1. rhombohedral Si7H10 [#146]: r2SCAN net magnetic moment 0.00 μB/formula unit
2. trigonal lead manganese vanadium oxide Pb3Mn5V2O16 [#164]: r2SCAN+U (remark: the magnetic order is undecided) net magnetic moment per f.u. 19.00 μ_B
3. SrPr3Ir2Ge6 [P6/mmm]: r2SCAN (remark: 4f moments left out) net magnetic moment 0.00 μB per formula unit
4. orthorhombic lanthanum silicide LaSi [#63]: r2SCAN magnetic moment 0.00 μB/formula unit
5. tetragonal intermetallic Ti2VPd [#131]: r2SCAN magnetic moment per formula unit 0.00 μB
6. rhombohedral intermetallic IrCo2Ni2Al5 [#160]: LDA net moment per formula unit 0.32 μB
7. orthorhombic intermetallic Eu2MgZnAl6 [#21]: optB86b-vdW+U (remark: another spin order may be lower) magnetic moment 14.11 μB per formula unit
8. trigonal nickel silver gold carbide Ni9AgAu2C3 [#164]: PBEsol (remark: another spin order may be lower) total magnetic moment 1.63 μB per formula unit
9. orthorhombic Li5Lu3HfPt12Be51 [#25]: r2SCAN magnetic moment 0.00 μB per formula unit
10. orthorhombic Sc3Sb2Se [#71]: r2SCAN+rVV10 magnetic moment per formula unit 0.00 μB
11. hexagonal cesium molybdenum oxide CsMo3O9 [#191]: r2SCAN+rVV10 total spin moment 0.00 μB/formula unit
12. monoclinic BiSbSe3S [#8]: r2SCAN+rVV10 total spin moment 0.00 μB per formula unit
13. monoclinic hafnium telluride Hf2Te [#12]: r2SCAN total magnetic moment 0.00 μB per formula unit
14. monoclinic Ba2Ni(OH)6 [#14]: r2SCAN+U net magnetic moment 0.00 μB per formula unit
15. BeSi2S [R3m]: r2SCAN total spin moment per formula unit 0.00 μB
16. KCuMnTe3 [P21/m]: r2SCAN+rVV10 total magnetic moment per formula unit 3.26 μB
17. C14 GdRu2: B3LYP total spin moment 6.0 μB/formula unit
18. orthorhombic HfNF [#20]: r2SCAN net magnetic moment per f.u. 0.00 μ_B
19. tetragonal intermetallic Hf2TiGa2 [#127]: r2SCAN magnetic moment 0.00 μB per formula unit
20. 3R-LiTiS2: r2SCAN (remark: doubtful; other calculations of this phase find no net moment) magnetic moment per formula unit 0.90 μB
21. monoclinic calcium zinc cobalt telluride CaZn2CoTe4 [#8]: r2SCAN total spin moment 0.00 μB/formula unit
22. tetragonal calcium dysprosium ruthenium silicide CaDyRu2Si2 [#129]: r2SCAN (remark: 4f moments left out) net moment 0.00 μB/formula unit
23. α-MoB: r2SCAN total spin moment 0.00 μB/formula unit
24. 6H-BaCrO3: r2SCAN+U magnetic moment 0.00 μB/formula unit
25. rhombohedral indium chromium oxide InCrO3 [#161]: PBE+U net magnetic moment 3.0 μB/formula unit
26. orthorhombic intermetallic CrPdAu3 [#63]: r2SCAN magnetic moment per formula unit 0.00 μB
27. tetragonal intermetallic MnNi6Sn [#123]: r2SCAN (remark: another spin order may be lower) net moment 6.29 μB/formula unit
28. tetragonal barium nickel arsenide Ba2Ni5As7 [#115]: r2SCAN total magnetic moment 0.00 μB per formula unit
29. rhombohedral lanthanum scandium aluminum oxide La2ScAlO6 [#148]: r2SCAN magnetic moment per formula unit 0.00 μB
30. orthorhombic Ba2PdO2N [#71]: r2SCAN (remark: the magnetic order is undecided) magnetic moment 1.00 μB/formula unit
31. trigonal zirconium tantalum carbide ZrTa2C3 [#164]: r2SCAN magnetic moment per formula unit 0.00 μB
32. monoclinic indium tin fluoride InSnF3 [#14]: r2SCAN total magnetic moment 0.00 μB per formula unit